DFT results

According to HSE06+BSE, yttrium tungsten oxide (Y$_{6}$WO$_{12}$) (R$\bar{3}$) (ε = +2.4% along [0001], all other strain components zero) has a lowest direct exciton binding energy of 1.196 eV, a lowest bright exciton energy of 4.110 eV and a RI at 589 nm (incl. excitons) of 2.150.